First-principles data

[PBEsol] Ca4Sb5 (I4/mmm, no. 139): magnetic moment = 0.00 μB per formula unit
[r2SCAN+rVV10] H3N4NaO12 (R3, no. 146): magnetic moment = 0.00 μB per formula unit
[r2SCAN] LaCoZnGa2 (P4/mmm): magnetic moment = 0.00 μB per formula unit
[r2SCAN] MgPtSi (F-43m, no. 216): magnetic moment = 0.00 μB per formula unit
[r2SCAN+D4] Bi3SbTe6 (Cm): magnetic moment = 0.00 μB per formula unit
[r2SCAN+U] Li2MnO4V (Imma, no. 74): magnetic moment = 0.00 μB per formula unit
[GAM] Ti3Co3NiPtAl2 (Cm) (remark: another spin order may be lower): magnetic moment = 1.72 μB per formula unit
[r2SCAN] CoFeGaTa (F-43m, no. 216): magnetic moment = 0.00 μB per formula unit
[r2SCANh] Mg5ScNb5SiO21 (P1): magnetic moment = 0.00 μB per formula unit
[LDA] MnZn (Pm-3m, no. 221) (remark: other calculations of this phase find no net moment): magnetic moment = 2.71 μB per formula unit
[r2SCAN+rVV10] Br2F2Os (Cmmm, no. 65): magnetic moment = 0.00 μB per formula unit
[r2SCAN] Na2O3Ru (C2/m, no. 12) (remark: other calculations of this phase find no net moment): magnetic moment = 2.00 μB per formula unit
[PBEsol] AcBC2N2 (P-1, no. 2): magnetic moment = 0.00 μB per formula unit
[r2SCAN] C2Lu3Pb (P6_3/mmc, no. 194) (remark: the magnetic order is undecided): magnetic moment = 0.49 μB per formula unit
[r2SCAN+rVV10] NaGa(SeO4)2 (C2/m): magnetic moment = 0.00 μB per formula unit
[PBEsol] Cs2F5Mo (P4/mmm, no. 123) (remark: not the ground state): magnetic moment = 3.00 μB per formula unit